Within DFT-r2SCAN, Mg7Ga4 (P-6m2) is found to have an energy above the ground-state hull of 12 meV atom⁻¹, an atomisation energy per atom of 2.27 eV per atom, a D(E_F) of 0.28 per eV per atom, a Sommerfeld constant without mass enhancement of 7.2 mJ/(mol K²) and a mass density of 3.39 g/cm^3.

Co2Al3Si (Pn-3m) was studied in PET-OMAD-S (machine-learned potential), where its average linear CTE at room temperature equals 15.96 ×10⁻⁶ K⁻¹, its Grüneisen constant γ at room temperature equals 2.518, its heat capacity at constant pressure (300 K) equals 136.56 J/(mol K) and its entropy S at T = 298.15 K equals 141.48 J/(mol K).

C4H6CaN6O8P2 (P21/c) was studied in r2SCAN+rVV10, where its 50 K vibrational entropy equals 40 J/(mol K), its 100 K vibrational entropy equals 113 J/(mol K), its 200 K vibrational entropy equals 240 J/(mol K), its 298 K vibrational entropy equals 351 J/(mol K), its 600 K vibrational entropy equals 629 J/(mol K) and its 1000 K vibrational entropy equals 896 J/(mol K).

Within DFT-r2SCAN, CuMg2AlSe4 (I-42m) is found to have a 50 K vibrational entropy of 34.4 J/(mol K), a 100 K vibrational entropy of 94.4 J/(mol K), a 200 K vibrational entropy of 194.4 J/(mol K), a 298 K vibrational entropy of 264.0 J/(mol K), a 600 K vibrational entropy of 397.6 J/(mol K) and a 1000 K vibrational entropy of 498.4 J/(mol K).

Within r2SCAN+U+rVV10, C2H14CuF8N2O4V2 (P-1) is found to have a 50 K vibrational entropy of 36 J/(mol K), a 100 K vibrational entropy of 125 J/(mol K), a 200 K vibrational entropy of 304 J/(mol K), a 298 K vibrational entropy of 455 J/(mol K), a 600 K vibrational entropy of 802 J/(mol K) and a 1000 K vibrational entropy of 1115 J/(mol K).

Within DFT-r2SCAN, Y2MnFe2 (Pmmn) is found to have an energy above the ground-state hull of 126 meV atom⁻¹, an atomisation energy per atom of 4.07 eV per atom, a D(E_F) of 0.71 per eV per atom, a Sommerfeld constant without mass enhancement of 8.40 mJ/(mol K²) and a mass density of 5.76 g/cm^3.

Ba3Cu4As4 (C2/m) was studied in DFT-r2SCAN, where its energy above the ground-state hull equals 22 meV atom⁻¹, its atomisation energy per atom equals 3.77 eV per atom, its D(E_F) equals 0.16 per eV per atom, its Sommerfeld constant without mass enhancement equals 4.1 mJ/(mol K²) and its mass density equals 6.14 g/cm^3.

Hf2V2C3N (Pmmm) (on the lattice of Hf2Ta2C3N) was studied in PBEsol+DMFT, where its electronic specific heat coefficient C_el/T equals 9.984 mJ/(mol K²).

Within r2SCAN+rVV10, harmonic, Gd4Te7 (P2) is found to have a band-edge frequency ratio f_upper/f_lower of the first phononic bandgap calculated with r2SCAN (1 if no gap exists) of 1, a zero-point energy E_ZP from r2SCAN phonons of 18.6 meV atom⁻¹ and a lattice vibrational entropy (r2SCAN, T = 298 K) of 496 J/(mol K).

Within DFT-r2SCAN, Pd5Al with Ni on 10 of 20 Pd sites (remark: it fails the test of stability) is found to have a volume change vs. the unreacted elements of -2.98 %, an enthalpy of formation from the elements of -0.3124 eV/atom and an energy relative to competing phases of 0.1159 eV/atom.

Within DFT-r2SCAN, Hf3Cu2 glass (remark: a learned potential made the glass) is found to have a total DOS at the Fermi level of 0.79 per eV per atom and a bare Sommerfeld coefficient of 2.3 ×10⁻⁴ k_B/K per atom.

Within DFT-r2SCAN, V3MnGa2C2 (P3m1) is found to have an energy above the ground-state hull of 33 meV atom⁻¹, an atomisation energy per atom of 5.25 eV per atom, a D(E_F) of 0.45 per eV per atom, a Sommerfeld constant without mass enhancement of 8.48 mJ/(mol K²) and a mass density of 6.57 g/cm^3.

Within PBEsol+DMFT, TaW3Ru2 (Cmmm) is found to have an electronic specific heat coefficient C_el/T of 16.212 mJ/(mol K²).

Within a learned potential, harmonic, at constant volume, without any electrons' part, on a structure that the potential relaxed and DFT didn't, La2NiN (Cmcm) is found to have a harmonic heat capacity at 298 K by a learned potential of 94.0 J/(mol K).

Zr5VSb2 (I4/mcm) was studied in DFT-r2SCAN, where its energy above the ground-state hull equals 6 meV atom⁻¹, its atomisation energy per atom equals 5.34 eV per atom, its D(E_F) equals 0.86 per eV per atom, its Sommerfeld constant without mass enhancement equals 16.24 mJ/(mol K²), its mass density equals 7.16 g/cm^3 and its ΔE_f with SOC equals -0.562 eV per atom.

Within DFT-r2SCAN, LaAcO2Te (I4mm) is found to have a 50 K vibrational entropy of 23.0 J/(mol K), a 100 K vibrational entropy of 62.0 J/(mol K), a 200 K vibrational entropy of 121.5 J/(mol K), a 298 K vibrational entropy of 164.0 J/(mol K), a 600 K vibrational entropy of 246.0 J/(mol K) and a 1000 K vibrational entropy of 309.0 J/(mol K).

Within PBEsol+DMFT, TiV2Ta3Ge3 (Amm2) is found to have an electronic specific heat coefficient C_el/T of 44.199 mJ/(mol K²).

YMgAl3 (Cmcm) was studied in DFT-r2SCAN, where its energy above the ground-state hull equals 82 meV atom⁻¹, its atomisation energy per atom equals 3.61 eV per atom, its D(E_F) equals 0.28 per eV per atom, its Sommerfeld constant without mass enhancement equals 3.35 mJ/(mol K²) and its mass density equals 3.12 g/cm^3.

ordered Hg0.25Zn0.75Te (Pmn2_1) was studied in r2SCAN+rVV10, harmonic, where its r²SCAN maximum phonon frequency ω_max equals 202 cm^-1, its lattice vibrational entropy (r2SCAN, T = 298 K) equals 87.6 J/(mol K), its largest imaginary phonon frequency (r2SCAN, given as negative, 0 if none) equals 0 cm^-1, its r2SCAN rms vibrational amplitude of Te per Cartesian direction at 0 K equals 0.04 Å, its mean vibration frequency of tellurium atoms with the r²SCAN meta-GGA equals 115 cm^-1 and its r²SCAN average force constant of tellurium equals 120 N/m.

Zn5Al (P4/mmm) was studied in DFT-r2SCAN, where its energy above the ground-state hull equals 32 meV atom⁻¹, its atomisation energy per atom equals 1.79 eV per atom, its D(E_F) equals 0.25 per eV per atom, its Sommerfeld constant without mass enhancement equals 3.60 mJ/(mol K²) and its mass density equals 6.69 g/cm^3.

Mg6AgGa (I4/mmm) was studied in DFT-r2SCAN, where its energy above the ground-state hull equals 61 meV atom⁻¹, its atomisation energy per atom equals 2.07 eV per atom, its D(E_F) equals 0.33 per eV per atom, its Sommerfeld constant without mass enhancement equals 6.32 mJ/(mol K²) and its mass density equals 3.27 g/cm^3.

Sr2MgBi2 (Cmc2_1) was studied in r2SCAN+rVV10, harmonic, at constant volume, where its molar heat capacity at constant volume at 298 K (harmonic, r²SCAN) equals 121.0 J/(mol K).

Ca3Au4Zn4 (Immm) was studied in DFT-r2SCAN, where its energy above the ground-state hull equals 0.0 meV atom⁻¹, its atomisation energy per atom equals 2.97 eV per atom, its D(E_F) equals 0.41 per eV per atom, its Sommerfeld constant without mass enhancement equals 10.8 mJ/(mol K²), its mass density equals 8.66 g/cm^3 and its ΔE_f with SOC equals -0.634 eV per atom.

Within DFT-r2SCAN, Sr4Mg3Ag (P4/mmm) is found to have an energy above the ground-state hull of 57 meV atom⁻¹, an atomisation energy per atom of 1.98 eV per atom, a D(E_F) of 0.79 per eV per atom, a Sommerfeld constant without mass enhancement of 14.96 mJ/(mol K²) and a mass density of 3.16 g/cm^3.

Within DFT-r2SCAN, calcium zirconium sulfide (CaZrS3) (Pnma) is found to have a heat capacity at constant volume (50 K) of 22.5 J/(mol K), a heat capacity at constant volume (100 K) of 63.5 J/(mol K), a heat capacity at constant volume (200 K) of 102.0 J/(mol K), a heat capacity at constant volume (298 K) of 113.5 J/(mol K), a heat capacity at constant volume (600 K) of 122.0 J/(mol K) and a heat capacity at constant volume (1000 K) of 123.5 J/(mol K).

The (001) face of YFeAl4 (Pmma) (20.0 Å film) was studied in PBEsol+DMFT, where its electronic specific heat coefficient C_el/T equals 9.696 mJ/(mol K²).

Zn2PN3 (Cmc2_1) was studied in r2SCAN+rVV10, quasi-harmonic to first order, at constant pressure, with the electrons' part, if any, where its C_p(300 K) from r2SCAN equals 99.6 J/(mol K).

Within DFT-r2SCAN, Pd6AuBi3 (C2/m) is found to have an energy above the ground-state hull of 92 meV atom⁻¹, an atomisation energy per atom of 3.64 eV per atom, a D(E_F) of 0.54 per eV per atom, a Sommerfeld constant without mass enhancement of 12.8 mJ/(mol K²), a mass density of 12.24 g/cm^3 and a ΔE_f with SOC of -0.093 eV per atom.

LiHoP4O12 (C2/c) was studied in DFT-r2SCAN, where its 50 K vibrational entropy equals 18 J/(mol K), its 100 K vibrational entropy equals 68 J/(mol K), its 200 K vibrational entropy equals 176 J/(mol K), its 298 K vibrational entropy equals 275 J/(mol K), its 600 K vibrational entropy equals 508 J/(mol K) and its 1000 K vibrational entropy equals 715 J/(mol K).

Within PBEsol+DMFT, the (101) face of NiAu (P4/nmm) (10.4 Å film) is found to have an electronic specific heat coefficient C_el/T of 20.84 mJ/(mol K²).

RhPtZn (Pm) was studied in DFT-r2SCAN, where its energy above the ground-state hull equals 83 meV atom⁻¹, its atomisation energy per atom equals 4.54 eV per atom, its D(E_F) equals 0.68 per eV per atom, its Sommerfeld constant without mass enhancement equals 4.77 mJ/(mol K²), its mass density equals 14.3 g/cm^3 and its ΔE_f with SOC equals -0.329 eV per atom.

Within DFT-r2SCAN, Mg6Au10Zn (P-31m) is found to have an energy above the ground-state hull of 75 meV atom⁻¹, an atomisation energy per atom of 3.13 eV per atom, a D(E_F) of 0.33 per eV per atom, a Sommerfeld constant without mass enhancement of 13.3 mJ/(mol K²), a mass density of 12.04 g/cm^3 and a ΔE_f with SOC of -0.425 eV per atom.